Crystal; Space group; System; Method; Directionally averaged hole effective mass (harmonic mean) [m_e]
Sr4Hf3O10; I4/mmm; at 10 GPa; TASK; 1.380